Within r²SCAN, CaPdTeO6 (space group P-31c, No. 163) is found to have an electron polaron coupling constant α of 4.99, an electron polaron binding energy of 303 meV, a Fröhlich electron-phonon coupling parameter for holes of 4.16, a binding energy of the hole polaron of 260 meV and an effective LO phonon energy ħω_LO of 58 meV. The (010) surface plane of BaN6 (barium azide) (space group P21/m, No. 11) (6.5 Å thick film) was studied in GGA-PBEsol, where its surface electron affinity χ equals 1.4 eV. Ta4Nb7 (space group P-1, No. 2) (P = 6 GPa) was studied in GGA-PBEsol, where its density of electronic states g(E) within roughly 0.4 eV on either side of the Fermi level equals 1.358 states/eV per atom. Within r²SCAN, RbTl2MgF5 (space group Immm, No. 71) is found to have a calculated band gap of 4.0 eV.